First-principles data

We ran SevenNet-0 (machine-learned potential) on Cu5Ni3 in Cmmm and found that its conventional cell volume (Z = 2) is 183.1 Å³.

We ran MACE-MPA-0 (machine-learned potential) on rhombohedral LuTlS₂ in R3̄m and found that its unit cell volume (hexagonal axes) is 305.9 Å³ and its number of formula units Z is 3.